| formula | symmetry | system | functional | remark | result | lab value |
|---|---|---|---|---|---|---|
| Ba2AlBiO6 | Fm-3m | - | HSE06 | - | theoretical energy band gap 1.38 eV | - |
| Sr3PdAs4 | Immm | - | r2SCAN | - | lattice constant a 4.785 Å; b-axis lattice constant 5.825 Å; lattice constant c 15.65 Å; crystal density 5.092 g/cc; mean NN distance 2.753 Å; shortest Pd nearest-neighbour distance 2.507 Å | - |
| Zr2Br3Cl3 | P-62m | - | r2SCAN | - | r²SCAN bandgap excluding SOC 0.43 eV | - |
| Mg2Zn2Ta2O9 | P-3c1 | - | r2SCAN | - | net magnetic moment μ 0.00 μ_B/atom | - |
| RuOCl2 | Immm | - | r²SCAN+rVV10 and HSE06 | - | ε_∞ 12.7; lattice contribution to the static dielectric constant 12.0; index of refraction 3.56; birefringence Δn 3.278; sub-bandgap reflectance 0.315; electronic polarizability 13.8 Å³ per formula unit | - |
| SrZn(CO3)2 | R-3 | (01-12) face, top layer a half-occupied layer of O, then C, O, a half-occupied layer of O and SrZn, from the bulk band edges | r2SCAN | - | surface ionization energy 7.15 eV | - |
| trigonal thulium oxysulfide (01-11)/orthorhombic Y3GaO6(110) | - | - | r²SCAN+rVV10 | - | ideal work of separation 1.16 J m-2; shortest interatomic distance across the interface 2.20 Å; interface dipole (ID) 1.43 eV | - |
| SrFeSi4O10 | P4/ncc | - | r²SCAN+U | - | net magnetization 0.21 T | - |
| Rb4Ce3ScSe8 | R-3m | - | r²SCAN+rVV10 | - | principal EFG component V_zz at the Sc site 0.29 ×10²¹ V/m²; scandium electric field gradient (EFG) asymmetry parameter 0.00; absolute value of the nuclear quadrupole coupling constant of scandium 1.57 MHz; highest ν_NQR(Sc) 0.336 MHz | - |
| Cs2Li2ZrSe4 | C222 | - | r2SCAN | - | volume per atom 32.3 Å³/atom | - |
| HfMnGe | P-62m | - | r2SCAN | - | density of states at the Fermi level with spin-orbit coupling 0.40 per eV per atom | - |
| SrZnF6 | P-1 | - | r²SCAN and HSE06 | - | ε(0) 11.9 | - |
| Ba2HfTiO6 | Fm-3m | (100) face | r2SCAN | - | surface energy γ 1.18 J m-2 | - |
| SrMgAl4 | P6/mmm | +1% uniaxial strain along [11-20] | mBEEF | - | electronic DOS in a window of about ±0.2 eV centered on the Fermi energy 0.403 states/eV per atom | - |
| K3LiCr2O8 | P-3m1 | - | r²SCAN shifted to the HSE06 gap | - | RI at 589 nm (polarization ⊥ c) 1.94; refractive index at 589 nm for light polarized along c 1.98 | - |
| ZrTiMoO6 | Pc | - | r²SCAN+U and HSE06 | - | ε(0) 47.3 | - |
| La3Mg2Au3Al | Amm2 | - | r2SCAN | metallic, and in good metals electrons carry most of the heat | K/G 2.83; P-wave velocity V_P 3.49 km s⁻¹; transverse speed of sound 1.71 km s⁻¹; Debye velocity 1.92 km s⁻¹; T_Debye 196 K; minimum phonon thermal conductivity 0.45 W m⁻¹ K⁻¹ | - |
| GaAl3P2Sb2 | Amm2 | - | r2SCAN | - | formation energy -0.40 eV per atom | - |
| Ca5PdAu2 | Pbam | - | r2SCAN | - | D(E_F) 0.51 per eV per atom | - |
| K2ThCl8 | C2/m | - | r²SCAN+rVV10 | - | volume per atom 33.6 Å³/atom | - |
| antiperovskite Co3InN | - | - | r2SCAN | metallic, and in good metals electrons carry most of the heat | carrier thermal conductivity LσT at 300 K calculated with PBEsol 25 W m⁻¹ K⁻¹; K/G 2.03; P-wave velocity V_P 6.25 km s⁻¹; transverse speed of sound 3.41 km s⁻¹; Debye velocity 3.80 km s⁻¹; T_Debye 507 K; minimum phonon thermal conductivity 1.5 W m⁻¹ K⁻¹ | - |
| Sb6O8S | R-3 | - | optPBE-vdW | - | directionally averaged hole effective mass (harmonic mean) 1.211 m_0 | - |
| ZrO2 | Pbca | on the lattice of SnO2 | PBEsol | - | lowest optical-branch frequency at the BZ center (negative for an imaginary mode) 88.49 1/cm; relative permittivity ε_r (electronic contribution, averaged over directions) 4.847; directionally averaged long-wavelength refractive index 2.202 | unstrained ZrO2 (phase not stated): electronic permittivity = 4.8 (refractive index squared), refractive index = 2.173 |
| TiGeO4 | Cmmm | native Ge interstitial (Ge_i) | DD-RSH-CAM | - | ε(+4/+3) − E_v 3.21 eV | - |